DFT results

Formula & Symmetry & Functional & Result \\
\hline
In2HfO5 & Pnma & r2SCAN & stiffness matrix element C$_{44}$ 48.9 GPa; stiffness matrix element C$_{55}$ 66.0 GPa; stiffness matrix element C$_{66}$ 85.6 GPa \\
K$_2$SrBe$_2$F$_8$ & R$\bar{3}$m & r2SCAN & stiffness matrix element C$_{11}$ 74.4 GPa; stiffness matrix element C$_{12}$ 41.3 GPa; stiffness matrix element C$_{13}$ 29.8 GPa; stiffness matrix element C$_{33}$ 96.3 GPa; stiffness matrix element C$_{44}$ 25.6 GPa; stiffness matrix element C$_{14}$ -0.9 GPa \\